First-principles data

brannerite-type ZnV2O6, Zn antisite on the vanadium site by r2SCAN with HSE06 band edges (remark: further charges may be stable) -> FWHM at 300 K of the luminescence from hole capture by a centre of charge -3 0.49 eV
Cu2ZnSiS4 (Pc), Si on Zn's site by r2SCAN with HSE06 band edges (remark: further charges may be stable) -> emission linewidth at 300 K for electron capture by the +2 charge state 0.46 eV
Ba2WO3F4 (Cc), Ba vacancy, site 4a at 0 0.12 0 by r2SCAN with HSE06 band edges -> emission linewidth at 300 K for electron capture by the -1 charge state 0.82 eV
Cs2ZrF6 (P-3m1), Er on Zr's site by r2SCAN with HSE06 band edges (remark: further charges may be stable) -> emission linewidth at 300 K for electron capture by the 0 charge state 0.99 eV